Calculations on gold(I) fluoride (Pnma) with r²SCAN+rVV10 yield a cell volume V of 117.0 Å³, a number of formula units Z of 4 and a volume per atom of 14.63 Å³.

With PET-OMat-S (machine-learned potential), we obtain for cubic aluminum arsenide a unit cell volume of 188.4 Å³ and a number of atoms in the cell of 8.

Calculations on Al₄Zn₅MgN₈ (C2) with PET-OMAD-S+D3(BJ) (machine-learned potential) yield a conventional cell volume of 432.2 Å³ and a number of atoms in the cell of 36.

Calculations on Ga₂Ag (P4/mmm) with PET-MAD-S 1.6 (machine-learned potential) yield a unit cell volume of 53.70 Å³ and a number of atoms in the cell of 3.

With r²SCAN+rVV10, we obtain for AuCsSe₃ (C2/c) a unit cell volume of 623.2 Å³ and a number of formula units Z of 4.

With DFT-PBEsol, we obtain for CdMgLi₂P₂ (P4̄m2) a unit cell volume of 108.2 Å³ and a number of formula units Z of 1.

With r²SCAN+U, we obtain for TiCrF₆ (P1̄) a unit cell volume of 100.1 Å³, a number of atoms in the cell of 8 and a volume per atom of 12.51 Å³.

With r²SCAN+D3(BJ), we obtain for PtVSe₄ (C2/m) a unit-cell volume (24 atoms) of 504.0 Å³ and a volume per atom of 21.00 Å³.

Calculations on L12 PtFe₃ (Pm3̄m) with B3LYP yield a cell volume of 55.56 Å³ and a number of atoms in the cell of 4.

With DFT-r2SCAN, we obtain for V₂GeC MAX phase a cell volume V of 93.84 Å³, a number of atoms in the cell of 8 and a volume per atom of 11.73 Å³.

With PET-OMat-S (machine-learned potential), we obtain for CdMgPd₄Pt₄ (C2/m) a volume of the unit cell of 318.2 Å³ and a number of formula units Z of 2.

Calculations on AlCu₂Co₂ (I4/mmm) with PET-OMat-S (machine-learned potential) yield a unit cell volume (Z = 2) of 115.5 Å³.

With DFT-r2SCAN, we obtain for KNaTa2O6 (Fm-3m) a unit-cell volume of 501.7 Å³ and a number of formula units Z of 4.

Calculations on In6AlAs6Sb (R3m) with GAM yield a unit cell volume (hexagonal axes, 42 atoms) of 1301 Å³ and a volume per atom of 30.97 Å³.

With r²SCAN+rVV10, we obtain for SnZn₃PN₅ (P2₁) a unit cell volume (20 atoms) of 229.2 Å³.

Calculations on Bi6WO12 (R-3) with r²SCAN+rVV10 yield a unit-cell volume (hexagonal axes, Z = 3) of 865.3 Å³ and a volume per atom of 15.18 Å³.

Calculations on AlGeSb (R-3m) with SG4 yield a volume of the unit cell (hexagonal axes, 18 atoms) of 490.6 Å³.

Calculations on Pt2PdNiGe4 (Pm) with PET-OMat-S (machine-learned potential) yield a unit cell volume (Z = 1) of 128.5 Å³.

Calculations on In2Al3P4Sb (R3m) with DFT-r2SCAN yield a volume of the unit cell (hexagonal axes) of 726.8 Å³, a number of formula units Z of 3 and a volume per atom of 24.23 Å³.

With MACE-MPA-0 (machine-learned potential), we obtain for potassium orthostannate (P1̄) a unit cell volume (18 atoms) of 381.2 Å³.

Calculations on Al₁₂In₄Mg₁₃ (I4̄3m) with DFT-r2SCAN yield a unit cell volume (58 atoms) of 1171 Å³ and a volume per atom of 20.19 Å³.

With DFT-r2SCAN, we obtain for In₄Cu₃ (Cmmm) a volume of the unit cell of 260.4 Å³ and a number of formula units Z of 2.

Calculations on Cd₇PbCl₁₂F₆ (P312) with HSE06+D3 yield a unit-cell volume of 569.4 Å³ and a number of formula units Z of 1.

With DFT-r2SCAN, we obtain for GeNbTe (Immm) a volume of the unit cell of 248.0 Å³ and a number of atoms in the cell of 12.

Calculations on GeSi₉ (I4̄) with HSE06+D3 yield a unit cell volume (20 atoms) of 395.6 Å³.

Calculations on ScPtPdIn (Imm2) with MACE-MPA-0 (machine-learned potential) yield a volume of the conventional unit cell of 143.3 Å³ and a number of atoms in the cell of 8.

Calculations on InCuAgIr (Pmmm) with DFT-r2SCAN yield a unit-cell volume of 62.80 Å³ and a number of atoms in the cell of 4.

Calculations on Nb₅Ta₃N₆ (Amm2) with DFT-PBEsol yield a unit cell volume of 325.9 Å³, a number of formula units Z of 2 and a volume per atom of 11.64 Å³.

With r²SCAN+D4+SOC, we obtain for La2AlCd (Cmmm) a unit cell volume of 229.3 Å³ and a number of formula units Z of 2.

Calculations on LaB₆H (P4/mmm) with DFT-r2SCAN yield a volume of the conventional unit cell (8 atoms) of 74.56 Å³.

With DFT (LDA), we obtain for LaMgSi (I41md) a unit cell volume of 289.4 Å³ and a number of atoms in the cell of 12.

Calculations on SnAs₂Te₄ (R3̄m) with r²SCAN+rVV10 yield a unit cell volume (hexagonal axes, 21 atoms) of 612.3 Å³ and a volume per atom of 29.16 Å³.